Simulation summary

When FeNi5Au2N2 [I4/mmm, No. 139] is calculated with HSE, the magnetic moment is 0.6 μB/atom.